Calculated properties

KZnAlAs2 (space group P3m1)
functional: DFT-r2SCAN
unit-cell volume: 244.8 Å³
number of atoms in the cell: 10

Pd3InSi4 (space group C2/m)
functional: DFT-r2SCAN
unit-cell volume (64 atoms): 1112 Å³

Fr2NaMoF6 (space group Fm-3m)
functional: r2SCAN+U
unit-cell volume: 723.6 Å³
number of atoms in the cell: 40
volume per atom: 18.09 Å³

Ba2ZrTaO6 (space group P4/mmm)
functional: MACE-MPA-0 (machine-learned potential)
unit-cell volume: 147.7 Å³
number of atoms in the cell: 10

Ca3Ag2Sn2As4 (space group P-3m1)
functional: rev-vdW-DF2
unit-cell volume (Z = 1): 278.8 Å³

Pt4TeS3Se4 (space group Cm)
functional: r2SCAN+D3(BJ)
unit-cell volume (24 atoms): 498.2 Å³

Fe (space group Im-3m)
functional: RPBE
unit-cell volume (2 atoms): 23.67 Å³

KO2Cl (space group Cmcm)
functional: DFT-r2SCAN
unit-cell volume (Z = 4): 283.7 Å³
volume per atom: 17.73 Å³